Calculated properties

- Y4NS3 [I4/mmm, #139]: r2SCAN E above hull 99 meV/atom, crystal binding energy relative to isolated atoms 5.86 eV per atom, total DOS at the Fermi energy 0.34 per eV per atom, bare linear specific-heat coefficient γ_b 6.48 mJ/(mol K²), crystal density 4.91 g/cc
- MgZn3Ga [P21/m]: r2SCAN E above hull 77 meV/atom, crystal binding energy relative to isolated atoms 1.82 eV per atom, total DOS at the Fermi energy 0.21 per eV per atom, bare linear specific-heat coefficient γ_b 2.45 mJ/(mol K²), crystal density 5.78 g/cc
- PdPtCu2 [Cmmm, #65]: r2SCAN E above hull 10 meV/atom, crystal binding energy relative to isolated atoms 4.54 eV per atom, total DOS at the Fermi energy 0.60 per eV per atom, bare linear specific-heat coefficient γ_b 5.64 mJ/(mol K²), crystal density 13.32 g/cc, formation enthalpy with spin-orbit coupling -0.137 eV per atom
- IrPtSi2 [Pmc21, #26]: r2SCAN E above hull 0.0 meV/atom, crystal binding energy relative to isolated atoms 6.31 eV per atom, total DOS at the Fermi energy 0.13 per eV per atom, bare linear specific-heat coefficient γ_b 1.20 mJ/(mol K²), crystal density 12.58 g/cc, formation enthalpy with spin-orbit coupling -0.753 eV per atom
- Rh5IrB4 [C2/m, #12]: r2SCAN E above hull 39 meV/atom, crystal binding energy relative to isolated atoms 6.24 eV per atom, total DOS at the Fermi energy 0.47 per eV per atom, bare linear specific-heat coefficient γ_b 11.1 mJ/(mol K²), crystal density 11.1 g/cc, formation enthalpy with spin-orbit coupling -0.327 eV per atom
- C8H7Cl4N2O2 [P21/m]: r²SCAN+rVV10 E above hull 259 meV/atom, crystal binding energy relative to isolated atoms 4.57 eV per atom, total DOS at the Fermi energy 0.05 per eV per atom, bare linear specific-heat coefficient γ_b 2.5 mJ/(mol K²), crystal density 1.92 g/cc
- Li2ScPaTe4 [P2/m]: r²SCAN+rVV10 E above hull 37 meV/atom, crystal binding energy relative to isolated atoms 4.23 eV per atom, total DOS at the Fermi energy 0.33 per eV per atom, bare linear specific-heat coefficient γ_b 6.32 mJ/(mol K²), crystal density 6.10 g/cc, formation enthalpy with spin-orbit coupling -1.184 eV per atom
- RuIrTe4 [P2/m, #10]: r2SCAN E above hull 58 meV/atom, crystal binding energy relative to isolated atoms 4.06 eV per atom, total DOS at the Fermi energy 0.63 per eV per atom, bare linear specific-heat coefficient γ_b 8.94 mJ/(mol K²), crystal density 9.36 g/cc, formation enthalpy with spin-orbit coupling -0.297 eV per atom